Computed values

[DFT-r2SCAN] SnAu₆Ag (P6̄m2, hexagonal): states at Fermi level with spin-orbit coupling = 0.26 per eV per atom
[r2SCAN+rVV10] K3Pa2PuTe6 (C2/m): electrons per atom (filled shells, K 3p) = 6.0, band centre from the Fermi level (filled shells, K 3p) = -15.20 eV, electrons per atom (filled shells, Pa 6d) = 2.5, electrons per atom (filled shells, Pa 5f) = 1.9, band centre from the Fermi level (filled shells, Pa 5f) = -0.84 eV, electrons per atom (filled shells, Pu 6d) = 2.0
[DFT-r2SCAN] Eu2Cu(SO4)2(TeO3)2 (P-1), (001) surface, ending in Eu over O: surface energy = 0.7 J/m2
[DFT-r2SCAN] CoMnNbHf (F4̄3m, cubic): mean Bader charge (Hf) = 1.31 e, mean Bader charge (Nb) = 0.69 e, mean Bader charge (Mn) = -0.99 e, mean Bader charge (Co) = -1.01 e
[DFT-r2SCAN] Sn₃Ag₂Au₄ (C2/m, monoclinic): volume = 20 Å³/atom
[DFT-PBEsol] WHfO₅ (C2/m, monoclinic), -0.5% uniaxial strain along [001] (remark: doubtful): mean electron effective mass = 1.29 m_e
[DFT (LDA)] HgZn3Te4 (P-43m): lowest optical phonon at the zone centre (negative if imaginary) = 32.79 cm⁻¹
[DFT-r2SCAN] TaRh5Al4 (P4/mmm): colour CIELAB (L*) = 76, colour CIELAB (a*) = 3, colour CIELAB (b*) = 5, colour CIELAB (C*) = 6
[r2SCAN shifted to the HSE06 gap] LiPbUS4 (Imma): refractive index at long wavelengths = 2.82, electronic permittivity = 7.97, refractive index at 589 nm = 3.21, birefringence at long wavelengths = 0.257, birefringence at 589 nm = 0.188, onset of direct absorption at 1 per μm = 1.66 eV
[r2SCAN with HSE06 band edges] sinoite (Si₂ON₂), Nᵢ defect: zero phonon line (hole capture at charge -1) = 3.35 eV, relaxation energy (hole capture at charge -1) = 1.83 eV, emission peak if radiative (hole capture at charge -1) = 1.52 eV, emission width at 300 K (hole capture at charge -1) = 0.85 eV
[DFT-PBEsol] RbCsNa2SeS (Imm2): hole mass (harmonic mean over directions) = 1.143 m_e, shear modulus (Hill average) = 10.58 GPa, Young's modulus (Hill average) = 27.29 GPa, Poisson's ratio (Hill average) = 0.290, longitudinal speed of sound in a polycrystal = 3.211 km/s
[r2SCAN+rVV10 shifted to the HSE06 gap] NaCsSe (P4/nmm, tetragonal): onset of direct absorption at 1 per μm = 3.25 eV, calculated onset above band gap = 0.15 eV, onset of direct absorption at 10 per μm = 3.87 eV, direct absorption at 589 nm = 0.00 per μm, efficiency of an ideal solar cell 0.5 μm thick by direct absorption = 2.3 %